When TmCr4Al8 (space group I4/mmm) is calculated with r2SCAN, the mean field temperature without 4f moments is 2790 K, the Curie Weiss temperature without 4f moments is -1560 K and the magnon bandwidth is 603 meV.